DFT results

Compound, Symmetry, System, Functional, Result
B, Pnnm, "(001) surface, ending in B over B and 3 B", DFT-r2SCAN, outward relaxation of surface B atoms relative to the slab center -0.23 Å
Sc2GeO5, C2/c, "(001) surface, ending in GeO over Sc", DFT-r2SCAN, outward relaxation of surface O atoms relative to the slab center 0.30 Å; outward relaxation of surface Ge atoms relative to the slab center -0.62 Å
Y5Si4(010), #62, "Si-terminated, with Y beneath", DFT-r2SCAN, outward relaxation of surface Si atoms relative to the slab center -0.14 Å
silver tetrafluoroaurate(100), #140, "terminated by 2 F, with AgAu beneath", DFT-r2SCAN, outward relaxation of surface F atoms relative to the slab center -0.08 Å